Simulation summary

Within PET-MAD-S 1.6 (machine-learned potential), orthorhombic AuBr3ClRb2 (Amm2, #38) is found to have a conventional cell volume (14 atoms) of 506.9 Å³.
Within DFT-PBEsol, rhombohedral Cu5Ir (R32, #155) is found to have a conventional cell volume (hexagonal axes, 18 atoms) of 214.7 Å³.
Within DFT-PBE, Co2PdNiP2 (P-62m) is found to have a conventional cell volume of 212.7 Å³ and a number of formula units Z of 3.
monoclinic F6SnZr (P2/c, #13) was studied in DFT-r2SCAN, where its conventional cell volume (Z = 2) equals 222.9 Å³.